Simulation summary

AM05 run on ScPb2SbO6 (Fm-3m, No. 225) finished: cell volume V (Z = 4) = 528.4 Å³
SevenNet-l3i5 (machine-learned potential) run on Mg3Sc2Au2Zn (P-4m2) finished: cell volume = 152.1 Å³, number of atoms in the cell = 8, volume per atom = 19.01 Å³
r²SCAN run on SrSi (Pnma, No. 62) finished: cell volume V = 220.6 Å³, number of formula units Z = 4
GGA-PBEsol run on Ta2RuRh (Fm-3m, No. 225) finished: unit-cell volume (Z = 4) = 250.1 Å³, volume per atom = 15.63 Å³
DFT-LDA run on SrSO3 (P2_1/m, No. 11) finished: conventional cell volume (Z = 2) = 130.7 Å³, volume per atom = 13.07 Å³
r²SCAN run on Rh2AgGe (Fm-3m, No. 225) finished: unit cell volume = 232.0 Å³, number of formula units Z = 4
r²SCAN run on SbP3 (R3, No. 146) finished: unit cell volume (hexagonal axes) = 277.3 Å³, number of formula units Z = 3
r²SCAN+rVV10 run on Na3SbTe3 (P2_13, No. 198) finished: unit cell volume = 865.8 Å³, number of formula units Z = 4
HISS+SOC run on Pd7Hg (Fm-3m) finished: conventional cell volume (Z = 4) = 495.4 Å³
GGA-PBEsol run on ordered Sr0.5Ca0.5TiO3 (I-42m, No. 121) finished: cell volume V = 228.3 Å³, number of atoms in the cell = 20
GGA-PBEsol run on alpha-NiS finished: unit cell volume (4 atoms) = 50.96 Å³, volume per atom = 12.74 Å³
Stillinger-Weber (force field) run on ordered Cd0.5Zn0.5Se0.75Te0.25 (R3m, No. 160) finished: unit cell volume (hexagonal axes, 24 atoms) = 637.8 Å³
PBEsol+D3 run on Cd3ZnTe4 (P-43m, No. 215) finished: unit-cell volume = 250.6 Å³, number of formula units Z = 1
HSE run on Co3GeAl2 (P4/mmm) finished: cell volume = 69.72 Å³, number of formula units Z = 1
r²SCAN+U run on Fe3O4 (Imma) finished: conventional cell volume = 300.7 Å³, number of formula units Z = 4
AM05 run on SnGe (P63mc) finished: volume of the unit cell = 115.5 Å³, number of formula units Z = 2